First-principles data

* orpiment (As2S3) (P2_1/c, No. 14), phosphorus dopant on a sulfur site (PS): the study of a defect (r2SCAN+rVV10, along one configuration coordinate) room-temperature linewidth of the acceptor emission band 0.35 eV, Huang–Rhys parameter S of the defect center 19.2